formula, symmetry, theory, remark, result
CuHgSbSe3, P213, r²SCAN+rVV10, -, net moment 0.00 μB/formula unit
Fr₂MoAgBr₆, "Fm-3m, cubic", PBEsol+SOC, another spin order may be lower, magnetic moment 2.99 μB/formula unit